DFT results

Crystal  Symmetry  Method  Result  experiment
MoAl5  P6322  DFT-r2SCAN  a-axis resistivity at room temperature 11 μΩ-cm; electrical resistivity along the c axis at room temperature 15 μΩ-cm  -
orthorhombic V3CP  Cmcm  DFT-r2SCAN  a-axis resistivity at room temperature 57 μΩ-cm; ρb(300 K) 93 μΩ-cm; electrical resistivity along the c axis at room temperature 35 μΩ-cm  -
tetragonal Sr2CuGa7  P-4m2  DFT-r2SCAN  a-axis resistivity at room temperature 25 μΩ-cm; electrical resistivity along the c axis at room temperature 72 μΩ-cm  -
monoclinic FeNi3  C2/m  DFT-PBEsol  a-axis resistivity at room temperature 2.4 μΩ-cm; ρb(300 K) 2.2 μΩ-cm; electrical resistivity along the c axis at room temperature 2.3 μΩ-cm  -
tetragonal Sc2Ni2Sn  P4/mbm  DFT-r2SCAN  a-axis resistivity at room temperature 46 μΩ-cm; electrical resistivity along the c axis at room temperature 15 μΩ-cm  -
tetragonal TbNi2Si2  I4/mmm  DFT-r2SCAN  a-axis resistivity at room temperature 22 μΩ-cm; electrical resistivity along the c axis at room temperature 12 μΩ-cm  -
SrAuSi3  I4mm  PBEsol with spin–orbit coupling  a-axis resistivity at room temperature 15 μΩ-cm; electrical resistivity along the c axis at room temperature 57 μΩ-cm  -
hexagonal ScPdGe  P-62m  DFT-r2SCAN  a-axis resistivity at room temperature 68 μΩ-cm; electrical resistivity along the c axis at room temperature 32 μΩ-cm  -
BaAuZn2Ge  I4mm  PBEsol with spin–orbit coupling  a-axis resistivity at room temperature 23 μΩ-cm; electrical resistivity along the c axis at room temperature 17 μΩ-cm  -
tetragonal LaRhBN  P4/nmm  DFT-r2SCAN  a-axis resistivity at room temperature 17 μΩ-cm; electrical resistivity along the c axis at room temperature 19 μΩ-cm  -
orthorhombic SrAg2  Imma  DFT-r2SCAN  a-axis resistivity at room temperature 8.1 μΩ-cm; ρb(300 K) 14 μΩ-cm; electrical resistivity along the c axis at room temperature 10 μΩ-cm  -
orthorhombic NiSi  Pmmn  DFT-r2SCAN  a-axis resistivity at room temperature 12 μΩ-cm; ρb(300 K) 11 μΩ-cm; electrical resistivity along the c axis at room temperature 7.1 μΩ-cm  NiSi (Pnma): resistivity 14 μΩ cm, resistivity 20.2 μΩ cm (293 K)
orthorhombic Ta3B4  Immm  DFT-r2SCAN  a-axis resistivity at room temperature 7.9 μΩ-cm; ρb(300 K) 10 μΩ-cm; electrical resistivity along the c axis at room temperature 12 μΩ-cm  -
rhombohedral Sc5SeS4  R-3m  DFT-r2SCAN  a-axis resistivity at room temperature 45 μΩ-cm; electrical resistivity along the c axis at room temperature 68 μΩ-cm  -
tetragonal Mg2RhAu  P4/mmm  DFT-r2SCAN  a-axis resistivity at room temperature 6.5 μΩ-cm; electrical resistivity along the c axis at room temperature 5.2 μΩ-cm  -
orthorhombic Mo3B  Cmcm  DFT-r2SCAN  a-axis resistivity at room temperature 59 μΩ-cm; ρb(300 K) 52 μΩ-cm; electrical resistivity along the c axis at room temperature 37 μΩ-cm  -
hexagonal SrHgSn  P6_3mc  PBEsol with spin–orbit coupling  a-axis resistivity at room temperature 61 μΩ-cm; electrical resistivity along the c axis at room temperature 130 μΩ-cm  -
orthorhombic Rb2Au3  Immm  PBEsol with spin–orbit coupling  a-axis resistivity at room temperature 14 μΩ-cm; ρb(300 K) 10 μΩ-cm; electrical resistivity along the c axis at room temperature 63 μΩ-cm  -